[GGA-PBE] CaIrSn3 (I4mm): unit cell volume (Z = 2) = 258.1 Å³, volume per atom = 25.81 Å³
[GGA-PBEsol] V2NiAl2B2 (Cmmm): unit cell volume (Z = 2) = 147.4 Å³
[rVV10] rhombohedral BiFeO3: cell volume V (hexagonal axes, 30 atoms) = 384.0 Å³, volume per atom = 12.80 Å³
[GGA-PBEsol] SnWO5 (Pm): volume of the conventional unit cell (Z = 1) = 95.52 Å³
[r²SCAN] Li4Ca2O(BO3)2 (C2/m): volume of the unit cell (Z = 2) = 321.3 Å³
[revPBE] hexagonal WN (P-6m2): unit cell volume = 20.88 Å³, number of atoms in the cell = 2
[OFR2] LaNiZnAl (R3m): unit cell volume (hexagonal axes, Z = 3) = 234.6 Å³
[r²SCAN+D4] SiP (P-3m1): conventional cell volume = 82.63 Å³, number of atoms in the cell = 4
[r²SCAN] La2Pd3AuGe4 (P-4m2): unit cell volume (Z = 1) = 198.0 Å³, volume per atom = 19.80 Å³
[HISS] MgCuAl (Imma): cell volume V (Z = 4) = 190.3 Å³
[HSE06+D3] RhVS4 (P41): unit-cell volume = 396.5 Å³, number of formula units Z = 4, volume per atom = 16.52 Å³
[GGA-PBEsol] AgInZrSe3 (P21/m): volume of the conventional unit cell = 288.6 Å³, number of atoms in the cell = 12